[r2SCANh] trirutile-type LiNbMoO₆: conventional cell volume = 200.2 Å³, number of atoms in the cell = 18, volume per atom = 11.12 Å³
[r2SCAN+D4] ScSb₂₄As₇S₄₈ (#8): volume of the unit cell (Z = 2) = 3880 Å³
[r2SCAN+D3(BJ)] Zr₄I₄Br₃Cl (#1): cell volume (12 atoms) = 353.4 Å³, volume per atom = 29.45 Å³
[DFT (LDA)] Ti2WGe2Si4 (C222): cell volume = 250.2 Å³, number of atoms in the cell = 18
[DFT (r2SCAN)] BaTiF₆ (#166): volume of the conventional unit cell (hexagonal axes, 24 atoms) = 343.2 Å³, volume per atom = 14.30 Å³
[DFT (r2SCAN)] Na₂SrHgSb₂ (#26): unit cell volume (12 atoms) = 354.0 Å³, volume per atom = 29.50 Å³
[DFT (r2SCAN)] InZr₄N₃ (#194): unit-cell volume (16 atoms) = 235.5 Å³, volume per atom = 14.72 Å³
[DFT (r2SCAN)] BaCuCmO2(BO3) (P4bm): volume of the unit cell (18 atoms) = 226.8 Å³